Calculated properties

PET-MAD-S 1.6 (machine-learned potential) gives the tantalum niobium selenide Ta3Nb2Se4 (Cm) a volume of the conventional unit cell (Z = 2) of 333.2 Å³.

r2SCAN+rVV10 predicts that ScTiZn4Al2 intermetallic (P4/mmm) has a unit cell volume of 123.1 Å³ and a number of formula units Z of 1.

r2SCAN+rVV10 gives Nd2Zr2O7 (Fd-3m) a unit cell volume of 1219 Å³ and a number of formula units Z of 8.

r2SCAN meta-GGA gives TiTa5NiPt intermetallic (Pmm2) a cell volume (Z = 1) of 132.0 Å³ and a volume per atom of 16.50 Å³.